1. WMo2Tc3Al [#131]: r2SCAN ΔE_f -0.09 eV/atom
2. FeGa(BO3)2 [#148]: r²SCAN+U K_0 205 GPa
3. AgCu4Sn [F-43m]: PBEsol+SOC DOS near E_F (about ±0.2 eV) 0.385 states/eV per atom
4. Zr3Co2Ru [Cmmm]: r²SCAN+SOC m_L(Co) with spins along the c direction 0.051 μ_B
5. Pt3S4TeSe [#8]: HSE06+D3(BJ) (remark: doubtful: it relaxed to a cell whose proportions differ from the given one's by over 8%) E_mix (ref. Pt3S4Te2 and Pt3S4Se2, both C2/m) 2.929 meV atom⁻¹
6. KCo(SO4)2 [P-1]: r²SCAN+U mean atomic volume 13.2 Å³/atom
7. Hg2TcBr8 [#12]: HSE06 calculated min. direct gap 2.17 eV
8. MoSTe [#8], uniaxial strain ∥ [010]: -1.5%: rVV10 lowest Γ-point phonon frequency excluding acoustic modes (imaginary reported as negative) 75.75 1/cm